orthorhombic CuAg$_{2}$AsS$_{4}$ (Ama2, orthorhombic)
functional: r2SCAN meta-GGA
density of states within about 0.4 eV of the Fermi level: 0.521 states/eV per atom
energy relative to the I-4 order: 106.4 meV/atom

monoclinic SnMo$_{2}$Se$_{6}$ (Cm, monoclinic), Sn$_{\mathrm{Mo}}^{0}$ center (site 2 of 2), 27 atoms per supercell
functional: rVV10
density of states within about 0.4 eV of the Fermi level: 0.437 states/eV per atom

monoclinic Al$_{7}$Co$_{2}$Mn$_{2}$ (C2/m, monoclinic), +2% (001) biaxial strain
functional: DFT (PBEsol)
remark: doubtful: this method may have relaxed the cell to another structure than the given one
density of states within about 0.4 eV of the Fermi level: 0.692 states/eV per atom
spin polarisation near the Fermi level: -4.99 %
largest spin moment on one atom: 0.153 μB

tetragonal Al$_{3}$Ni$_{2}$Nb (P4/mmm, tetragonal), v$_{\mathrm{Nb}}^{0}$ center, 24 atoms per supercell
functional: DFT (PBEsol)
density of states within about 0.4 eV of the Fermi level: 0.473 states/eV per atom